FeNiIr₂ (C2/m, #12) / r2SCAN meta-GGA / modulus of the Fe atomic spin moment with SO coupling 3.13 μ_B / modulus of the Ni atomic spin moment with SO coupling 0.79 μ_B